First-principles data

NbO2I [Pnma] by r2SCAN+D4 => unit cell volume 313.0 Å³, number of atoms in the cell 16, volume per atom 19.56 Å³
Sb2B4O8(C2O4) [P21/c] by r2SCAN+rVV10 => unit cell volume (Z = 2) 478.0 Å³, volume per atom 11.95 Å³